Simulation summary

Si2N2O (Cmc21), Al on Si's site next to N on O's site by HSE => transition level above valence band (0/-1) 1.49 eV, transition level below conduction band (0/-1) 5.12 eV, transition level above valence band (-1/-2) 3.54 eV, transition level below conduction band (-1/-2) 3.07 eV